Computed values

Q: What does DFT-r2SCAN give for La₉Co₂In₃ (P-3m1)?
A: The indium 5s occupation number per atom is 1.3, the centre of gravity of the occupied In 5s states with respect to the Fermi energy is -4.93 eV, the indium 5p occupation number per atom is 2.4 and the centre of gravity of the occupied In 5p states with respect to the Fermi energy is -0.93 eV.

Task: estimate the DFT-r2SCAN result for TiTaPt2 (P4/mmm).
Answer: titanium 3d occupation number per atom 2.9, centre of gravity of the occupied Ti 3d states with respect to the Fermi energy -2.10 eV, tantalum 5d occupation number per atom 4.0, centre of gravity of the occupied Ta 5d states with respect to the Fermi energy -2.81 eV, platinum 5d occupation number per atom 8.8 and centre of gravity of the occupied Pt 5d states with respect to the Fermi energy -4.30 eV

Task: estimate the DFT-r2SCAN result for GdYO₂S (P3m1).
Answer: gadolinium 5d occupation number per atom 1.4, centre of gravity of the occupied Gd 5d states with respect to the top of the valence band -2.85 eV, gadolinium 4f occupation number per atom 7.1, centre of gravity of the occupied Gd 4f states with respect to the top of the valence band -3.02 eV, yttrium 4d occupation number per atom 1.4 and centre of gravity of the occupied Y 4d states with respect to the top of the valence band -2.80 eV

Q: What does DFT-r2SCAN give for Pd₃Sb (Pmmn)?
A: The palladium 4d occupation number per atom is 9.4, the centre of gravity of the occupied Pd 4d states with respect to the Fermi energy is -2.94 eV, the antimony 5s occupation number per atom is 1.6, the centre of gravity of the occupied Sb 5s states with respect to the Fermi energy is -10.26 eV, the antimony 5p occupation number per atom is 3.2 and the centre of gravity of the occupied Sb 5p states with respect to the Fermi energy is -4.62 eV.